When ZnBeGe2N4 in P-42m, #111 is calculated with r2SCAN+rVV10, the unit cell volume (Z = 1) is 81.28 Å³ and the volume per atom is 10.16 Å³.